Simulation summary

Q: What does r²SCAN give for SrCaNb2O6 (P4/mmm)?
A: The unit cell volume is 129.6 Å³ and the number of atoms in the cell is 10.

Q: What does MACE-MPA-0 (machine-learned potential) give for L21 ZrRu2Sn?
A: The unit-cell volume is 268.5 Å³, the number of formula units Z is 4 and the volume per atom is 16.78 Å³.

Task: estimate the PBEsol result for MgZrCoRh (P-42m).
Answer: cell volume V (16 atoms) 242.1 Å³ and volume per atom 15.13 Å³

Q: What does r²SCAN give for MoSBr (F-43m)?
A: The volume of the unit cell (48 atoms) is 1008 Å³.